DFT results

C<sub>3</sub>Eu<sub>2</sub>O<sub>9</sub> (C2), 151Eu Mössbauer spectrum by DFT (r2SCAN) → mean isomer shift against EuF3 0.3 mm/s